1. CoW (#123): DFT (r2SCAN) entropy at 298.15 K 61.74 J/(mol K)
2. YCaS2 (#123): DFT (r2SCAN) entropy at 298.15 K 111.64 J/(mol K)
3. Sc2PAs (R-3m): DFT-PBEsol entropy at 298.15 K 105.44 J/(mol K)
4. Sc2O2S (P-3m1): DFT (r2SCAN) entropy at 298.15 K 90.90 J/(mol K); vs measured: Sc2O2S (hexagonal, P63/mmc): standard entropy 90.8 J/(mol K) (298 K)
5. AlTiC2 (#123): DFT-PBEsol entropy at 298.15 K 60.28 J/(mol K)
6. Al2Se5 (#87): DFT (r2SCAN) entropy at 298.15 K 236.81 J/(mol K)
7. AgPd (#187): DFT (r2SCAN) entropy at 298.15 K 78.16 J/(mol K)
8. AlRhRuTi (#99): PET-OMAD-S (machine-learned potential) entropy at 298.15 K 103.52 J/(mol K)